Calculated properties

formula  symmetry  functional  remark  calculated band gap [eV]
Tl4Pm3YS8  R-3m, #166  r2SCAN+rVV10  4f levels left out  1.71